RhCoFe₂ (Fm-3m); GGA-PBE; net magnetic moment 8.69 μB/formula unit
PtLiH₃ (Cmcm); r²SCAN; net magnetic moment 0.00 μB/formula unit